Simulation summary

Q: What does PBEsol+DMFT at 600 K with a fixed double counting give for Fe6GaNiRh4 [P4/mmm]?
A: The smaller of the magnetic-ion shares of the valence and conduction band edge states in DMFT, taken as 0 when no gap exists or a wide band sets it is 0.00 % and the mean persistent Fe moment (DMFT) is 2.55 μB.